Calculated properties

* Bi2FeO5 [P1, No. 1]: r²SCAN+U+rVV10 volumetric mass density 8.64 g/cm3, energy above the convex hull of competing phases 48 meV per atom
* non-crystalline (B2O3)0.6(Al2O3)0.4: r²SCAN+rVV10 (remark: a learned potential made the glass) gravimetric density 2.398 g/cm3, Young modulus 65.014 GPa, average cation coordination number 3.650, average nearest-neighbor bond length 1.588 Å, formation energy -2.772 eV atom⁻¹
* non-crystalline (Ga2O3)0.55(MgO)0.45: r²SCAN+rVV10 (remark: a learned potential made the glass) specific mass 4.69 g/cm3
* amorphous Fe51Co35Ta14: r²SCAN (remark: a learned potential made the glass) gravimetric density 9.942 g/cm3, ⟨CN⟩ 12.705, average nearest-neighbor bond length 2.617 Å, formation energy 0.075 eV atom⁻¹
* Ta2VSe6 [C2/m, No. 12]: r²SCAN+rVV10 volumetric mass density 7.14 g/cm3
* Ir19Al18Si24 [I4/mmm, No. 139]: r²SCAN volumetric mass density 8.66 g/cm3, cohesive energy 5.77 eV atom⁻¹, DOS at the Fermi level 0.30 per eV per atom
* non-crystalline (Ta2O5)0.695(ZrO2)0.203(TiO2)0.102: r²SCAN+rVV10 (remark: a learned potential made the glass) gravimetric density 6.958 g/cm3, Young modulus 92.252 GPa, average cation coordination number 5.676, average nearest-neighbor bond length 1.973 Å, formation energy -3.098 eV atom⁻¹
* Zr2VC2N [P-3m1, No. 164]: r²SCAN volumetric mass density 6.629 g/cm3, mean nearest-neighbor separation 2.222 Å, lattice parameter a 3.198 Å, c lattice constant 7.677 Å, avg. NN distance at the V site (6 neighbors) 2.169 Å